DFT results

Within G0W0@r²SCAN, calcium manganese oxide (CaMn₂O₄) in #141 (start: r²SCAN) is found to have a r2SCAN+G0W0 band gap of 2.95 eV, a smallest direct QP gap between same-spin bands from single-shot GW on r2SCAN of 3.05 eV, a CBM exchange splitting ΔE_ex (G₀W₀/r²SCAN) of 0.00 eV and an energy separation between the spin-up and spin-down valence band maxima in single-shot GW starting from r2SCAN of 0.00 eV.